CsAu (Pm-3m), -1.2% biaxial strain in the (110) plane | DFT-PBEsol (remark: doubtful) | effective mass of electrons: 0.21 m_e
rock-salt LiCl, +2.4% biaxial strain in the (001) plane | DFT-PBE | effective mass of electrons: 0.47 m_e
B2PSb (R3m) | r²SCAN+D4 | effective mass of electrons: 0.31 m_e
Ga2InN3 (P3m1) | DFT-PBEsol | effective mass of electrons: 0.07 m_e
cubic BaF$_2$ | DFT-PBE | effective mass of electrons: 0.49 m_e
CdCl2-type CdBr$_2$ | PBE+D3(BJ) | effective mass of electrons: 0.27 m_e
Na$_3$Sc$_2$InS$_6$ (C2/m) | DFT (LDA) | effective mass of electrons: 0.63 m_e
rock-salt NaF (Fm$\bar{3}$m), -3% uniaxial strain along [110], other dimensions held | DFT-PBEsol | effective mass of electrons: 0.56 m_e
Ga3P2As (Imm2) | DFT-PBE | effective mass of electrons: 0.06 m_e
MgBeSe$_2$ (P3m1) | DFT-PBEsol | effective mass of electrons: 0.21 m_e
2H-LiNbS$_2$ (P6$_3$/mmc), at 12 GPa | DFT (LDA) | effective mass of electrons: 0.46 m_e
CsYTe$_2$ (R$\bar{3}$m) | DFT (LDA) | effective mass of electrons: 0.40 m_e